When CsIn3O5 (Pmmm) is calculated with r²SCAN, the unit cell volume is 143.1 Å³ and the number of atoms in the cell is 9.

When Ba₂CaTi₃O₉ (P3m1) is calculated with HSE, the unit cell volume (Z = 1) is 186.4 Å³.

When LiCuAl2S4 (I-4) is calculated with optB88-vdW, the unit cell volume is 307.8 Å³, the number of atoms in the cell is 16 and the volume per atom is 19.24 Å³.

We ran r2SCAN+rVV10 on CuZr₃N (Pmmm) and found that its unit cell volume is 85.19 Å³, its number of formula units Z is 1 and its volume per atom is 17.04 Å³.

When Ba₃Ru₈O₂₄ (P2/m) is calculated with r²SCAN, the unit cell volume is 536.2 Å³, the number of atoms in the cell is 35 and the volume per atom is 15.32 Å³.

We ran GGA-PBEsol on LiScAgGa (I-4m2) and found that its unit cell volume is 128.7 Å³ and its number of formula units Z is 2.

When ordered Rb₀.₅K₁.₅ZnSe₂ (Cm) is calculated with r2SCAN+rVV10+SOC, the unit cell volume is 589.2 Å³, the number of atoms in the cell is 20 and the volume per atom is 29.46 Å³.

When Pb₂TeSe (P4/mmm) is calculated with DFT-LDA, the unit cell volume is 107.2 Å³ and the number of formula units Z is 1.

We ran r²SCAN on Ga (Fm-3m) and found that its unit cell volume is 71.32 Å³ and its number of atoms in the cell is 4.

When Mg2Zn3S4Te (R3m) is calculated with GGA-PBEsol, the unit cell volume (hexagonal axes) is 666.4 Å³, the number of formula units Z is 3 and the volume per atom is 22.21 Å³.

When HfWSi (Ima2) is calculated with GGA-PBEsol, the unit cell volume (12 atoms) is 192.0 Å³.

We ran HSEsol on Y₂Sc₄InGaC₂ (I4/mmm) and found that its unit cell volume is 389.7 Å³ and its number of formula units Z is 2.